Simulation summary

Au4InBi2Sb (I4/mmm, no. 139)
functional: r2SCAN+rVV10
remark: metallic, and in good metals electrons carry most of the heat
bulk-to-shear modulus ratio: 5.26
compressional wave velocity: 2.93 km/s
S-wave velocity VS: 1.14 km/s
vm: 1.29 km/s
Debye characteristic temperature: 134 K
minimum lattice thermal conductivity: 0.35 W/mK

RbEuS2 (R-3m, no. 166)
functional: r2SCAN+rVV10
bulk-to-shear modulus ratio: 1.74
compressional wave velocity: 4.06 km/s
S-wave velocity VS: 2.32 km/s
vm: 2.57 km/s
Debye characteristic temperature: 251 K
minimum lattice thermal conductivity: 0.52 W/mK

Ba(VO)2(PO4)2 (P2_1/c, no. 14)
functional: r2SCAN+U
bulk-to-shear modulus ratio: 2.55
compressional wave velocity: 5.56 km/s
S-wave velocity VS: 2.82 km/s
vm: 3.16 km/s
Debye characteristic temperature: 400 K
minimum lattice thermal conductivity: 1.1 W/mK

NbCoGe (F-43m)
functional: r2SCAN
bulk-to-shear modulus ratio: 1.80
compressional wave velocity: 6.44 km/s
S-wave velocity VS: 3.64 km/s
vm: 4.05 km/s
Debye characteristic temperature: 486 K
minimum lattice thermal conductivity: 1.2 W/mK

BaSrRh2N2 (P-4m2)
functional: r2SCAN
remark: metallic, and in good metals electrons carry most of the heat
bulk-to-shear modulus ratio: 2.24
compressional wave velocity: 5.03 km/s
S-wave velocity VS: 2.66 km/s
vm: 2.97 km/s
Debye characteristic temperature: 329 K
minimum lattice thermal conductivity: 0.80 W/mK

Rh12Ir3Pt (P4/mmm, no. 123)
functional: r2SCAN
remark: metallic, and in good metals electrons carry most of the heat
bulk-to-shear modulus ratio: 1.76
compressional wave velocity: 5.93 km/s
S-wave velocity VS: 3.37 km/s
vm: 3.74 km/s
Debye characteristic temperature: 464 K
minimum lattice thermal conductivity: 1.2 W/mK

Sc5Rh4Si6 (Immm)
functional: r2SCAN
remark: metallic, and in good metals electrons carry most of the heat
bulk-to-shear modulus ratio: 1.94
compressional wave velocity: 6.58 km/s
S-wave velocity VS: 3.64 km/s
vm: 4.05 km/s
Debye characteristic temperature: 475 K
minimum lattice thermal conductivity: 1.2 W/mK

Pd6Au2BP (R-3)
functional: r2SCAN
remark: metallic, and in good metals electrons carry most of the heat
bulk-to-shear modulus ratio: 4.24
compressional wave velocity: 4.30 km/s
S-wave velocity VS: 1.82 km/s
vm: 2.06 km/s
Debye characteristic temperature: 248 K
minimum lattice thermal conductivity: 0.72 W/mK

Zr6Pt2P (P-62m, no. 189)
functional: r2SCAN
remark: metallic, and in good metals electrons carry most of the heat
bulk-to-shear modulus ratio: 5.39
compressional wave velocity: 4.48 km/s
S-wave velocity VS: 1.73 km/s
vm: 1.96 km/s
Debye characteristic temperature: 216 K
minimum lattice thermal conductivity: 0.60 W/mK

Ti2NbGe2 (P4/mbm, no. 127)
functional: r2SCAN
remark: metallic, and in good metals electrons carry most of the heat
bulk-to-shear modulus ratio: 1.69
compressional wave velocity: 6.38 km/s
S-wave velocity VS: 3.67 km/s
vm: 4.08 km/s
Debye characteristic temperature: 480 K
minimum lattice thermal conductivity: 1.2 W/mK

Nd3B2N4 (Immm, no. 71)
functional: r2SCAN
remark: metallic, and in good metals electrons carry most of the heat
bulk-to-shear modulus ratio: 1.65
compressional wave velocity: 6.38 km/s
S-wave velocity VS: 3.69 km/s
vm: 4.10 km/s
Debye characteristic temperature: 513 K
minimum lattice thermal conductivity: 1.4 W/mK

SrFe2Ga3 (Cmcm, no. 63)
functional: r2SCAN
remark: metallic, and in good metals electrons carry most of the heat
bulk-to-shear modulus ratio: 1.61
compressional wave velocity: 4.75 km/s
S-wave velocity VS: 2.76 km/s
vm: 3.07 km/s
Debye characteristic temperature: 347 K
minimum lattice thermal conductivity: 0.83 W/mK

LaPd3Zn2 (P6/mmm, no. 191)
functional: r2SCAN
remark: metallic, and in good metals electrons carry most of the heat
bulk-to-shear modulus ratio: 2.37
compressional wave velocity: 4.58 km/s
S-wave velocity VS: 2.38 km/s
vm: 2.66 km/s
Debye characteristic temperature: 303 K
minimum lattice thermal conductivity: 0.76 W/mK

V10Ga6C (P-31m, no. 162)
functional: r2SCAN
remark: metallic, and in good metals electrons carry most of the heat
bulk-to-shear modulus ratio: 1.56
compressional wave velocity: 6.58 km/s
S-wave velocity VS: 3.87 km/s
vm: 4.29 km/s
Debye characteristic temperature: 539 K
minimum lattice thermal conductivity: 1.4 W/mK

NaZr2VF11 (C2/m, no. 12)
functional: r2SCAN+U
bulk-to-shear modulus ratio: 2.46
compressional wave velocity: 5.49 km/s
S-wave velocity VS: 2.82 km/s
vm: 3.16 km/s
Debye characteristic temperature: 386 K
minimum lattice thermal conductivity: 1.0 W/mK

Sc2Mn2Si2C (C2/m)
functional: r2SCAN
remark: metallic, and in good metals electrons carry most of the heat
bulk-to-shear modulus ratio: 1.62
compressional wave velocity: 7.46 km/s
S-wave velocity VS: 4.34 km/s
vm: 4.81 km/s
Debye characteristic temperature: 593 K
minimum lattice thermal conductivity: 1.5 W/mK

In4As3Se (I-42m, no. 121)
functional: r2SCAN+rVV10
remark: metallic, and in good metals electrons carry most of the heat
bulk-to-shear modulus ratio: 4.49
compressional wave velocity: 3.50 km/s
S-wave velocity VS: 1.45 km/s
vm: 1.64 km/s
Debye characteristic temperature: 158 K
minimum lattice thermal conductivity: 0.37 W/mK

LiVP2O7 (P2_1, no. 4)
functional: r2SCAN+U
bulk-to-shear modulus ratio: 1.42
compressional wave velocity: 6.75 km/s
S-wave velocity VS: 4.07 km/s
vm: 4.50 km/s
Debye characteristic temperature: 588 K
minimum lattice thermal conductivity: 1.6 W/mK

Ca4LuO(BO3)3 (Cm)
functional: r2SCAN
bulk-to-shear modulus ratio: 2.46
compressional wave velocity: 6.59 km/s
S-wave velocity VS: 3.38 km/s
vm: 3.79 km/s
Debye characteristic temperature: 490 K
minimum lattice thermal conductivity: 1.4 W/mK

Sc4Rh2PdAu (R-3m)
functional: r2SCAN
remark: metallic, and in good metals electrons carry most of the heat
bulk-to-shear modulus ratio: 3.40
compressional wave velocity: 4.76 km/s
S-wave velocity VS: 2.19 km/s
vm: 2.47 km/s
Debye characteristic temperature: 282 K
minimum lattice thermal conductivity: 0.75 W/mK

RbTeF5 (Pnma)
functional: r2SCAN
bulk-to-shear modulus ratio: 1.90
compressional wave velocity: 2.61 km/s
S-wave velocity VS: 1.45 km/s
vm: 1.61 km/s
Debye characteristic temperature: 184 K
minimum lattice thermal conductivity: 0.45 W/mK

Ba2Pt3Ga (Pmm2, no. 25)
functional: r2SCAN
remark: metallic, and in good metals electrons carry most of the heat
bulk-to-shear modulus ratio: 3.01
compressional wave velocity: 3.23 km/s
S-wave velocity VS: 1.55 km/s
vm: 1.74 km/s
Debye characteristic temperature: 174 K
minimum lattice thermal conductivity: 0.40 W/mK

Ca3Co4Ga4 (I-43m, no. 217)
functional: r2SCAN
remark: metallic, and in good metals electrons carry most of the heat
bulk-to-shear modulus ratio: 1.85
compressional wave velocity: 4.95 km/s
S-wave velocity VS: 2.78 km/s
vm: 3.09 km/s
Debye characteristic temperature: 350 K
minimum lattice thermal conductivity: 0.84 W/mK

Cu6CoGeS8 (F-43m)
functional: r2SCAN
remark: metallic, and in good metals electrons carry most of the heat
bulk-to-shear modulus ratio: 3.07
compressional wave velocity: 5.22 km/s
S-wave velocity VS: 2.49 km/s
vm: 2.80 km/s
Debye characteristic temperature: 320 K
minimum lattice thermal conductivity: 0.84 W/mK